DFT results

Formula; Symmetry; Method; Result
CoMgTl₂F₆; Fm3̄m; r²SCAN+U; total magnetic moment per atom 0.0 μB per atom
TaGaBa₂O₆; Fm3̄m; HSE06; "calculated minimum direct energy gap 5.58 eV; bandgap calculated with spin–orbit coupling (SOC) 5.48 eV; density 7.91 g cm⁻³; energy relative to the most stable decomposition products 6 meV atom⁻¹"